DFT results

Crystal  Symmetry  Case  Method  Result
AlN  -  Ge_Al–Si_Al pair  HSE06  metastable trap level E_t − E_v (-1/-2) 5.32 eV; metastable trap depth E_c − E_t (-1/-2) 0.27 eV
Hf4CuSi4 on BP(001)  -  -  r²SCAN  energy per unit interface area 1.54 J/m²
CsIrTe2  P6_3/mmc  -  r²SCAN  ε_s 12.8
Rb8At3Br4  C2/m  -  r2SCAN+rVV10  average partial charge on rubidium by Bader partitioning 0.80 e; average partial charge on astatine by Bader partitioning -0.81 e; average partial charge on bromine by Bader partitioning -0.87 e